formula & space group & method & result \\
\hline
trigonal PdLi2At6 & P-31m, No. 162 & HSE06 with spin-orbit coupling & Eg (HSE06+SOC) 0.00 eV; signed inversion gap at the HSE06 level (positive if normal, negative if inverted) -0.40 eV; topological gap (HSE06) 0.00 eV \\
La2RhAs & R-3m & HSE06 with spin-orbit coupling & Eg (HSE06+SOC) 0.00 eV; signed inversion gap at the HSE06 level (positive if normal, negative if inverted) 0.33 eV \\